Calculated properties

## SrScAu [P4/nmm]
r²SCAN results
orbital-resolved DOS at E<sub>F</sub> for Sr 4d (eV⁻¹ per Sr atom): 1.01
orbital-resolved DOS at E<sub>F</sub> for Sc 3d (eV⁻¹ per Sc atom): 1.52
orbital-resolved DOS at E<sub>F</sub> for Au 5d (eV⁻¹ per Au atom): 0.072